Calculated properties

## dicobalt boride (Co2B) [No. 140], double counting: fixed, bands: r2scan, kelvin: 600
r2SCAN+DMFT at 600 K with a fixed double counting, paramagnetic, with an assumed rate for phonons results
remark: with mostly assumed scattering
ρ(T = 600 K) calculated within DMFT: 54 μΩ cm